r2SCAN+rVV10 gives BrI₅Sr₃ (P2/m) a Bader volume averaged over Sr sites of 20.6 Å^3, a Bader volume averaged over I sites of 58.2 Å^3 and a Bader volume averaged over Br sites of 44.2 Å^3.
r2SCAN predicts that TaNb2B6 (P6/mmm) has an interband contribution to ε_2 at 0.5 eV of 59, an interband contribution to ε_2 at 0.75 eV of 32, an interband contribution to ε_2 at 1 eV of 24, an interband contribution to ε_2 at 1.25 eV of 19, an interband contribution to ε_2 at 1.5 eV of 17 and an interband contribution to ε_2 at 2 eV of 18.
r2SCAN+rVV10 predicts that Ag₂MgSnTe₄ (I4̄2m) has a V/N of 33 A^3/atom.
r2SCAN gives Cs2SiF6 (Fm-3m) an energy above the convex hull of 0.0 meV atom⁻¹, a cohesive energy of the solid of 4.69 eV/atom and a calculated density of 3.86 g/cm^3.
HSE06 gives Ca on Ga's site next to Zn on Ga's site in wurtzite GaN (P63mc) (remark: the host may rearrange around Ca_Ga–Zn_Ga(+1)) a trap level E_t − E_v (+/-) of 0.45 eV and a trap depth E_c − E_t (+/-) of 2.75 eV.
r2SCAN predicts that Tl2CdZnF6 (P4/mmm) (at 2 GPa) has a unit-cell edge length a of 4.264 angstrom, a lattice parameter c of 8.385 angstrom, a calculated density of 7.631 g/cm^3, an average nearest-neighbor distance of 2.229 angstrom, a smallest first-neighbour distance of fluorine of 1.933 angstrom and a longest F bond length in the first coordination shell of 2.132 angstrom.
r2SCAN+rVV10 gives Cl₆Li₂Re (R3̄) a V/N of 21 A^3/atom.
r2SCAN predicts that NaCl-type BaO has a r2SCAN band gap without spin-orbit coupling of 2.38 eV. Experiment gives it a band gap of 4.0 eV (rocksalt).
r2SCAN+rVV10 gives MgTe (Pmmn) a largest phonon frequency in the Brillouin zone of 311 1/cm, a maximum longitudinal phonon frequency at the Gamma point of 299 1/cm, a mean vibrational frequency of 156 1/cm, a Debye temperature from the mean phonon frequency of 300 K, a widest gap in the phonon density of states of 39 1/cm and a zero-point vibrational energy of 29.0 meV atom⁻¹. As measured, MgTe (phase not stated) has a zone-centre LO phonon of 292 cm⁻¹ (300 K, Raman spectroscopy).
r2SCAN gives GaOY₃ (Cmcm) an yttrium 4d density of states at the Fermi energy per eV per yttrium atom of 0.70, a gallium 4s density of states at the Fermi energy per eV per gallium atom of 0.014, a gallium 4p density of states at the Fermi energy per eV per gallium atom of 0.22 and an oxygen 2p density of states at the Fermi energy per eV per oxygen atom of 0.030.
rev-vdW-DF2 predicts that TiMo2S8 (P-3m1) (at 3 GPa) has a calculated energy band gap of 0.0 eV.
r2SCAN predicts that Al₂As₂InN (P3m1) has a V/N of 20 A^3/atom.